compound  space group  method  result
Ca2CdI6  No. 12  r2SCAN+rVV10  energy above hull 10 meV/atom; cohesive energy 3.07 eV/atom; density 4.54 g/cm³; formation energy with spin-orbit coupling -1.442 eV/atom
Fe2PdCl8  C2/m  r2SCAN+U+rVV10  energy above hull 76 meV/atom; density 2.90 g/cm³
CsCrGe2Br8  No. 147  r2SCAN+U+rVV10  energy above hull 36 meV/atom; density 4.37 g/cm³
TlGdW2O8  No. 164  r2SCAN  energy above hull 72 meV/atom; cohesive energy 6.23 eV/atom; density 5.95 g/cm³; formation energy with spin-orbit coupling -2.472 eV/atom